Calculated properties

With DFT (r2SCAN), we obtain for the (111) antiperovskite AlCCe₃ surface (top layer C, then Ce₃Al and, on the other side, top layer Ce₃Al, then C) a surface energy γ̄ (mean of top and bottom surfaces) of 1.19 J/m² and a mean direction-averaged surface stress (tensile positive) of 0.7 N/m.

Calculations on P₂ScY₂Zr (Immm, orthorhombic) (-1.6% biaxial strain in the (001) plane) with r2SCAN+D3(BJ) yield a volume per atom of 20.0 Å3/atom.

Calculations on As₂NbNi (Pnma, orthorhombic) with DFT (r2SCAN) yield a shear elastic modulus of 83.8 GPa, a Young's modulus of 214 GPa, a Poisson's ratio of 0.28, a mass density of 8.11 g/cm³, a bulk modulus (K) of 158 GPa and a universal anisotropy of 0.33.

Calculations on D03 Fe₃Ga with revPBE (remark: from a calculation that gave no moduli) yield a stiffness matrix element C11 of 112 GPa, a stiffness matrix element C12 of 143 GPa, a stiffness matrix element C13 of 143 GPa, a stiffness matrix element C33 of 112 GPa, a stiffness matrix element C44 of 115 GPa and a stiffness matrix element C66 of 115 GPa.